{"formula": "BaNd2PdO5", "sg": "P4/mbm", "xc": "DFT-r2SCAN", "remark": "4f moments left out", "total magnetic moment [μB per formula unit]": 0.00}
{"formula": "Rh4Ca3Ge13", "sg": "Pm-3n, cubic", "xc": "DFT-r2SCAN", "total magnetic moment [μB per formula unit]": 0.00}
{"formula": "Co5As", "sg": "Cmmm", "xc": "DFT (LDA)", "remark": "another spin order may be lower", "total magnetic moment [μB per formula unit]": 5.39}
{"formula": "Al2Mn3Fe", "sg": "P4/mmm, tetragonal", "xc": "r²SCAN+rVV10", "remark": "another spin order may be lower", "total magnetic moment [μB per formula unit]": 11.97}
{"formula": "CuAg24Sr7F48", "sg": "Cmm2, orthorhombic", "xc": "DFT-r2SCAN", "remark": "the magnetic order is undecided", "total magnetic moment [μB per formula unit]": 7.00}
{"formula": "Mn2Cr", "sg": "Fmmm, orthorhombic", "xc": "DFT-PBEsol", "remark": "another spin order may be lower", "total magnetic moment [μB per formula unit]": 1.49}
{"formula": "Ni2LaH6", "sg": "P6/mmm, hexagonal", "xc": "DFT-r2SCAN", "total magnetic moment [μB per formula unit]": 0.00}
{"formula": "AgTiLi2B4", "sg": "P-6m2, hexagonal", "xc": "r²SCAN+rVV10", "total magnetic moment [μB per formula unit]": 0.00}